Simulation summary

* rock-salt ThC in Fm-3m, spin-orbit: if heavy: Eliashberg theory (on r²SCAN's linear response, with PBEsol's spin-orbit correction) r2SCAN superconducting transition temperature from isotropic Eliashberg theory including any spin-orbit correction 14.4 K, Tc (anisotropic Eliashberg, r2SCAN, any SOC correction included) 16.8 K, total EPC strength 1.02, Allen–Dynes logarithmic average frequency 20.7 meV, electronic heat capacity coefficient calculated with r2SCAN, after any correction for spin-orbit interaction 5.36 mJ/(mol K²), clean-limit London penetration depth (r2SCAN, with any spin-orbit correction) 89 nm; vs experiment: Sommerfeld coefficient = 2.92 mJ/(mol K²)